First-principles data

According to r²SCAN+rVV10, TlBiHg2Br8 (P-1) has an E_exfol of 13.4 meV/Å², an exfoliation energy per atom of 73 meV/atom, a single-layer ionisation potential of 6.91 eV and a monolayer EA of 4.23 eV.